With r²SCAN+rVV10, we obtain for LiPaTiSe4 (Imma) a convex hull distance ΔE_hull of 52 meV atom⁻¹, an atomisation energy per atom of 4.92 eV atom⁻¹, a density of states at the Fermi level of 0.33 per eV per atom, a bare electronic specific heat coefficient γ of 5.53 mJ/(mol K²), a density ρ of 5.84 g/cm3 and a formation energy per atom including spin-orbit coupling of -1.473 eV atom⁻¹.

With r²SCAN, quasi-harmonic to first order, at constant pressure, with the electrons' part, if any, we obtain for Cu4Si (I4/m) a constant-pressure heat capacity Cp at 300 K computed with the r2SCAN functional of 121.5 J/(mol K).

With r²SCAN, quasi-harmonic to first order, at constant pressure, with the electrons' part, if any, we obtain for Ga3AlN4 (Pm) a constant-pressure heat capacity Cp at 300 K computed with the r2SCAN functional of 136.0 J/(mol K).

Calculations on La3Ni2Ga4 (C2/m) with r²SCAN yield a convex hull distance ΔE_hull of 65 meV atom⁻¹, an atomisation energy per atom of 4.22 eV atom⁻¹, a density of states at the Fermi level of 0.42 per eV per atom, a bare electronic specific heat coefficient γ of 8.82 mJ/(mol K²) and a density ρ of 6.95 g/cm3.

With r²SCAN, we obtain for D022 TaGa3 a convex hull distance ΔE_hull of 5 meV atom⁻¹, an atomisation energy per atom of 4.32 eV atom⁻¹, a density of states at the Fermi level of 0.16 per eV per atom, a bare electronic specific heat coefficient γ of 1.52 mJ/(mol K²), a density ρ of 10.41 g/cm3 and a formation energy per atom including spin-orbit coupling of -0.199 eV atom⁻¹.

Calculations on MnSe2O5 (Pbcn) with r²SCAN+U yield a lattice vibrational entropy at 50 K of 17.6 J/(mol K), a lattice vibrational entropy at 100 K of 56.0 J/(mol K), a lattice vibrational entropy at 200 K of 128.0 J/(mol K), a lattice vibrational entropy at 298 K of 184.8 J/(mol K), a lattice vibrational entropy at 600 K of 304.8 J/(mol K) and a lattice vibrational entropy at 1000 K of 401.6 J/(mol K).

Calculations on Sr8MgAg2 (C2/m) with r²SCAN yield a convex hull distance ΔE_hull of 66 meV atom⁻¹, an atomisation energy per atom of 2.04 eV atom⁻¹, a density of states at the Fermi level of 0.83 per eV per atom, a bare electronic specific heat coefficient γ of 21.6 mJ/(mol K²) and a density ρ of 3.30 g/cm3.

Calculations on FeNiAg2 (P4mm) (on the lattice of FeNiCu2) with PBEsol+DMFT yield a Sommerfeld coefficient of 42.88 mJ/(mol K²).

With r²SCAN, we obtain for Ca2AlGe2 (C2/m) a convex hull distance ΔE_hull of 50 meV atom⁻¹, an atomisation energy per atom of 3.71 eV atom⁻¹, a density of states at the Fermi level of 0.15 per eV per atom, a bare electronic specific heat coefficient γ of 1.75 mJ/(mol K²) and a density ρ of 3.64 g/cm3.

Calculations on Ca5Pt3 (I4/mcm) with r²SCAN yield a convex hull distance ΔE_hull of 33 meV atom⁻¹, an atomisation energy per atom of 4.28 eV atom⁻¹, a density of states at the Fermi level of 0.30 per eV per atom, a bare electronic specific heat coefficient γ of 5.68 mJ/(mol K²), a density ρ of 6.74 g/cm3 and a formation energy per atom including spin-orbit coupling of -0.805 eV atom⁻¹.

Calculations on Hf2MnGa2 (C2/m) with r²SCAN yield a convex hull distance ΔE_hull of 26 meV atom⁻¹, an atomisation energy per atom of 4.79 eV atom⁻¹, a density of states at the Fermi level of 0.57 per eV per atom, a bare electronic specific heat coefficient γ of 6.75 mJ/(mol K²), a density ρ of 10.39 g/cm3 and a formation energy per atom including spin-orbit coupling of -0.460 eV atom⁻¹.

Calculations on the (100) facet of LaRhNiSnAs (P4/nmm) (4.3 Å film) with PBEsol+DMFT yield a Sommerfeld coefficient of 9.475 mJ/(mol K²).

With PBEsol+DMFT, we obtain for WRuCoPt (Pmmm) a Sommerfeld coefficient of 12.524 mJ/(mol K²).

With r²SCAN, we obtain for MgAg3Ga2 (Cmmm) a convex hull distance ΔE_hull of 43 meV atom⁻¹, an atomisation energy per atom of 2.71 eV atom⁻¹, a density of states at the Fermi level of 0.30 per eV per atom, a bare electronic specific heat coefficient γ of 4.26 mJ/(mol K²) and a density ρ of 7.85 g/cm3.

With PET-MAD, harmonic, on a structure that the potential relaxed and DFT didn't, we obtain for Sn2SiO4 (P2/c) a first phononic band gap edge ratio from a machine-learned interatomic potential (upper/lower, 1 when there is no gap) of 1.23, an EZP (ML potential) of 68.2 meV atom⁻¹ and a S_vib (298 K, MLIP) of 154.7 J/(mol K).

Calculations on SrZn2GaSn (I4mm) with r²SCAN yield a convex hull distance ΔE_hull of 11 meV atom⁻¹, an atomisation energy per atom of 2.58 eV atom⁻¹, a density of states at the Fermi level of 0.23 per eV per atom, a bare electronic specific heat coefficient γ of 2.75 mJ/(mol K²), a density ρ of 6.10 g/cm3 and a formation energy per atom including spin-orbit coupling of -0.416 eV atom⁻¹.